SnVBr4 (P2/m) was studied in r2SCAN+U+rVV10, where its V spin moment magnitude (with SOC) equals 2.61 μ_B and its total spin moment (SOC included) equals 3.00 μB per formula unit.
Within DFT-r2SCAN, Sr2InGa (P21/m) is found to have a DOS at the Fermi level of 0.14 per eV per atom.
Within DFT-r2SCAN, HfSn2 (Fddd) is found to have a volume of 22.4 A^3/atom.
Within r2SCAN + spin-orbit coupling, Tl2BeSnTe4 (I-42m) is found to have a r²SCAN energy gap with spin-orbit interaction of 0.60 eV.
Mn2Pd5Pt2 (P-1) was studied in DFT-r2SCAN, where its net magnetic moment μ equals 0.00 μB per atom.
Within DFT-HSE06, Ba2CrNbS6 (C2/m) is found to have a calculated bandgap of 1.29 eV.
Within DFT-r2SCAN, KNaNbOF5 (Pna21) (T/K = 300) is found to have a phonon frequency below which 50% of the heat is carried of 36 1/cm and a phonon frequency below which 90% of the heat is carried of 111 1/cm.
I-42m Cu2ZnGeS4(001) on Ia-3 Mg3P2(100) was studied in r2SCAN+rVV10 with HSE06 band edges, where its hole barrier from Cu2ZnGeS4 into Mg3P2 equals 0.405 eV and its electron barrier from Mg3P2 into Cu2ZnGeS4 equals -0.165 eV.
Fd-3m Bi2Ir2O7(100) on Ia-3 In2O3(100) was studied in r2SCAN+rVV10 with HSE06 band edges (remark: this method failed a lab check: a barrier's change between two metals on one substrate), where its barrier height ΦBn equals -0.0496 eV and its barrier height ΦBp equals 2.65 eV.
Within DFT-r2SCAN, AgZn3 (Pmmn) is found to have a wavelength at the reflectance minimum of 720 nm and a reflectance R(λ_dip) of 52 %.
Within r2SCAN+rVV10, Sb2OSe2 (C2/m) is found to have an average on-site harmonic force constant for antimony of 153 N/m, an average on-site harmonic force constant for oxygen of 184 N/m and an average on-site harmonic force constant for selenium of 92 N/m.
Within DFT-r2SCAN, CaLa3Pt8 (R3m) is found to have a lattice constant a of 5.500 angstrom and a c-axis lattice parameter of 26.98 angstrom.
amorphous SiCNH (atomic ratio Si:C:N:H = 64:20:8:8, ρ = 2.580 g/cm³) was studied in r2SCAN+rVV10 (remark: a learned potential made the glass), where its isotropic pressure equals -0.8 GPa.
Within DFT-r2SCAN, Sr2RhPtSn4 (Amm2) is found to have a volume-specific absorption cross-section σ_abs/V of a small sphere in H₂O (400–700 nm) of 18 μm²/μm³ and a volume-specific absorption cross-section σ_abs/V of a small sphere in H₂O (700–1350 nm) of 9.0 μm²/μm³.
Within r2SCAN+rVV10, Ca4SnSe5 (C2/m) is found to have a Sn 5s orbital occupancy per atom of 1.9, an occupied Sn 5s band center relative to the valence band maximum of -5.16 eV, a Sn 5p orbital occupancy per atom of 1.7, a Se 4p orbital occupancy per atom of 5.2 and an occupied Se 4p band center relative to the valence band maximum of -2.22 eV.
Within r2SCAN+rVV10, La2PNSe4 (P21/c) is found to have an E_f of -1.46 eV/atom.
Pb2SnSTe2 (I4/mmm) was studied in PET-MAD-S 1.6 (machine-learned potential), where its volume equals 32.0 A^3/atom.
The (011) surface of SrSnSiS4 (P21/m) (ending in SnS2 over SrS, from the bulk band edges) was studied in DFT-r2SCAN, where its surface IP equals 5.75 eV.
Within WC, a germanium atom occupying a niobium lattice site (Ge_Nb) in sulvanite Cu3NbTe4 (1 in every 4 substituted) is found to have a calculated gap between the highest occupied and lowest unoccupied levels of 0.000 eV.
Within r2SCAN+U, Co7IrAs16O48 (C2/m) is found to have an E_f of -1.39 eV/atom.
Within r2SCAN+rVV10, a chemically disordered alloy of W0.143Zr0.857S2 (P-3m1) is found to have a mean Zr–S NN distance of 2.56 angstrom and a mean W–S NN distance of 2.47 angstrom.
Within DFT-r2SCAN, Pd8Cu2Sn (C2/m) is found to have a stiffness coefficient c46 of 0.5 GPa.
Within DFT-r2SCAN, the (100) surface of Sr2MgRhO6 (I4/m) (8.3 Å slab) (remark: not the ground state) is found to have a mean nearest-neighbour distance of 2.032 angstrom, a vertical distance between the film's topmost and bottommost nuclei of 7.548 angstrom and a smallest interatomic separation of 1.832 angstrom.
hexagonal La(0001) deposited on SrZn2P2(0001) was studied in r2SCAN+rVV10 with HSE06 band edges (remark: this method failed a lab check: a barrier's change between two metals on one substrate), where its barrier height ΦBn equals 0.414 eV and its barrier height ΦBp equals 1.03 eV.
Within DFT-r2SCAN, EuGa2Al2 (I4/mmm) is found to have a Vzz(Eu) of 3.85 ×10²¹ V/m², an asymmetry parameter η of the Eu EFG tensor of 0.00, a Eu NQCC (absolute value) of 84.0 MHz, a maximum europium nuclear quadrupole resonance (NQR) frequency of 25.2 MHz, a Vzz(Ga) of 0.90 ×10²¹ V/m² and an asymmetry parameter η of the Ga EFG tensor of 0.00.
Within mBEEF, FePtNiSi3 (Pmm2) is found to have a density of states within about 0.2 eV of the Fermi energy of 0.585 states/eV per atom.
TaO2 (I41/a) was studied in DFT-r2SCAN, where its mh* (ab plane) equals 9.3 mₑ and its effective mass of holes in the c direction equals 2.7 mₑ.
Pd6Sn2P (P-62m) was studied in DFT-r2SCAN, where its plasma frequency ωp equals 4.16 eV, its RMS Fermi velocity equals 7.62 ×10⁵ m/s, its ρ·λ equals 22.4 ×10⁻¹⁶ Ω m², its smallest principal plasma frequency equals 3.85 eV, its maximum plasma frequency equals 4.31 eV and its product of resistivity and electron mean free path along the most favourable axis equals 20.4 ×10⁻¹⁶ Ω m².
Within DFT-r2SCAN, La2GaN3 (C2/c) is found to have a hydrostatic pressure coefficient of the energy gap of 9.0 meV/GPa, a calculated volumetric deformation potential of the energy gap of -1.16 eV, a calculated aV (lowest direct gap) of -1.19 eV and a bulk modulus (K) of 129 GPa.
Within DFT-r2SCAN, Bi6RuO12 (P-1) is found to have an E_f of -1.21 eV/atom.
Ta2Co2InSb (I-42d) was studied in DFT-r2SCAN, where its ratio of bulk to shear moduli (K/G) equals 1.92, its vl equals 5.11 km/s, its transverse acoustic velocity equals 2.84 km/s, its average sound velocity equals 3.16 km/s, its Debye characteristic temperature equals 364 K and its κL,min equals 0.90 W m⁻¹ K⁻¹.
Within r2SCAN+rVV10, Ba3PN (P63/mmc) is found to have an effective mass of conduction electrons within the a–b plane of 0.31 mₑ and an electron effective mass along c of 1.2 mₑ.